DFT results

r²SCAN+rVV10 run on C15H20Cl2N2Ru in P-1 finished: volume of the conventional unit cell = 732.8 Å³, number of atoms in the cell = 80